First-principles data

Formula; Symmetry; Case; Theory; Volume [Å³ per atom]
ZnAlON; Pca21; -; r2SCAN; 11.0
Ag2WO4; Pnn2, #34; -; rev-vdW-DF2; 13.7
Bi3P; R3m, #160; -; r²SCAN+rVV10; 30.4
LiBSe2; I-42d, #122; -; PBEsol+D3(BJ); 16.8
RuOs2Pd4; C2/m, #12; -; PET-MAD-S 1.6 (machine-learned potential); 14.4
TiNb2Ru4Al; R-3m, #166; +2% biaxial strain parallel to (0001); r2SCAN; 15.2
ordered Hf0.5Zr0.5GeO4; C2/m, #12; -; r2SCAN; 11.0
InPuCl4; C2/c, #15; -; r²SCAN+rVV10; 30.4